Simulation summary

Compound	Space group	System	Functional	Charge-state transition level (0/+) referenced to the VBM [eV]	Charge-state transition level (0/+) under the CBM [eV]	Charge-state transition level (-/0) referenced to the VBM [eV]	Charge-state transition level (-/0) under the CBM [eV]
InAsS4	I-4	Mo on As's site	HSE06	1.27	1.67	2.40	0.53